Calculated properties

Q: What does PBEsol, with HSE06's band energies give for Mg2Al2Se4S (P3m1) (carriers: holes)?
A: The acoustic phonons' share of the holes' resistance, to the nearest 5% is 5 % and the holes' density-of-states mass on HSE06's bands is 1.19 mₑ.